Al2AsPO8 (I-4)
functional: PET-MAD-S 1.6 (machine-learned potential)
conventional cell volume: 764.4 Å³
number of formula units Z: 4